r2SCAN meta-GGA predicts that Hf3Zr3CuSb2 (space group P-62m) has a resistivity times mean free path along worst axis of 70.3 ×10⁻¹⁶ Ω m².
r2SCAN meta-GGA gives Ca2Ir5InSi2 (space group P4/mbm) an interband ε2 (0.5 eV) of 58, an interband ε2 (0.75 eV) of 47, an interband ε2 (1 eV) of 42, an interband ε2 (1.25 eV) of 27, an interband ε2 (1.5 eV) of 21 and an interband ε2 (2 eV) of 18.